Calculated properties

compound & symmetry & system & theory & remark & result \\
\hline
Mg$_{2}$FePd$_{9}$ & No. 123 & - & DFT-r2SCAN & - & saturation magnetic polarisation J$_{s}$ 0.31 T; spin polarization P at the Fermi energy -30 % \\
LiAgSn$_{2}$F$_{10}$·2H$_{2}$O & No. 1 & - & DFT-HSE06 & - & calculated energy gap 4.20 eV \\
Ti$_{2}$FePtSb$_{2}$ & No. 122 & Sn-for-Sb substitution, in the growth that favours it most & r2SCAN with HSE06 band edges & - & defect formation energy with E$_{F}$ halfway between the VBM and CBM 0.11 eV \\
HfZr3 & Pmm2 & - & DFT-r2SCAN & - & DOS(E$_{F}$) (with SOC) 0.72 per eV per atom; spin-orbit-corrected cohesive energy E$_{coh}$ 5.69 eV atom⁻¹ \\
Cs3K2InCl6 & C2/m & - & DFT-HSE06 & - & calculated energy gap 4.10 eV \\
perovskite YGaO3 & Pnma & interstitial Ga, in the growth that favours it most & r2SCAN with HSE06 band edges & further charges may be stable & formation energy at the VBM for charge state +3 -5.13 eV; formation energy at the VBM for charge state +1 3.63 eV \\
La3SbO3 & C2/m & Sb vacancy & r2SCAN with HSE06 band edges & - & zero-phonon line for electron capture in charge state +2 0.87 eV; relaxation energy for electron capture in charge state +2 0.25 eV; mean phonon energy ħω for electron capture at q = +2 35 meV; lower bound to the Huang-Rhys S factor for electron capture at a centre in charge state +2 7.0; classical activation energy for non-radiative electron capture by a centre of charge +2 0.38 eV; luminescence band maximum for radiative capture of an electron by the defect with charge +2 0.62 eV \\
YCd$_{2}$AsO$_{6}$ & No. 146 & - & DFT-PBEsol & - & formation energy -1.83 eV atom⁻¹ \\
bonaccordite (Ni$_{2}$FeO$_{2}$(BO$_{3}$)) & - & - & DFT-HSE06 & - & ε$_{inf}$ 4.40; index of refraction 2.10; birefringence magnitude 0.088; reflectance in the transparent region below the gap 0.125; electronic polarizability 10.8 Å³ per formula unit \\
TiCu$_{4}$Ag & No. 216 & - & DFT-r2SCAN & - & net magnetization 0.00 μB/atom \\
GaPSe$_{4}$ & No. 14 & - & r2SCAN and r2SCAN+rVV10 & - & wavenumber of the highest-lying longitudinal polar phonon 475 cm^-1 \\
NbOFBr2 & C2 & - & PBEsol+DMFT & - & maximum PM-phase persistent d-shell moment 0.000 Bohr magnetons; instantaneous d-shell moment (maximum over sites) 1.447 Bohr magnetons \\